DFT-r2SCAN run on HfZrON2 (I4mm) finished: vibrational entropy (50 K) = 7.5 J/(mol K), vibrational entropy (100 K) = 26.5 J/(mol K), vibrational entropy (200 K) = 66.5 J/(mol K), vibrational entropy (298 K) = 100.0 J/(mol K), vibrational entropy (600 K) = 173.5 J/(mol K), vibrational entropy (1000 K) = 234.0 J/(mol K)